Simulation summary

compound; space group; functional; result
NpGa₂; C2/m, no. 12; r2SCAN; "ρ_calc 9.55 g/cm^3; energy above the convex hull of competing phases 12 meV per atom; cohesion energy 3.89 eV atom⁻¹; DOS at E_F 0.57 per eV per atom"
RbBr₂; C2/m, no. 12; DD-r2SCANH with spin-orbit coupling; DD-r2SCANH minimum direct gap minus fundamental gap 0.08 eV
Nb₃ReCo₂; Fmm2, no. 42; isotropic Eliashberg theory in PBEsol; superconducting critical temperature T_c from the isotropic Eliashberg equations 5.9 K
RbNbO3; I-43m; r2SCAN+rVV10; B_0 110 GPa